Mo3Pb/a-ZrO2 stack by r2SCAN with HSE06 band edges (remark: a learned potential made the glass; doubtful) => hole injection barrier 3.687 eV
Zn3Pt/a-SiO2 stack by r2SCAN with HSE06 band edges (remark: a learned potential made the glass; doubtful) => hole injection barrier 5.309 eV
crystalline Ti3HfC4/a-Al2O3 stack, interfacial oxygen 4.5 nm⁻² by r2SCAN with HSE06 band edges (remark: a learned potential made the glass; doubtful) => hole injection barrier 4.648 eV
a-Hf0.5Zr0.5O1.71N0.19 on top of 4H-SiC by r2SCAN with hybrid band edges (remark: a learned potential made the glass) => hole tunneling barrier 1.53 eV